| formula | symmetry | theory | crystal density [g/cm³] | energy above the lowest-energy combination of other phases [meV atom⁻¹] | cohesive energy (E_coh) [eV atom⁻¹] | DOS(EF) [per eV per atom] |
|---|---|---|---|---|---|---|
| CsCo2As2 | I4/mmm | r2SCAN | 6.20 | -37 | 3.53 | 0.35 |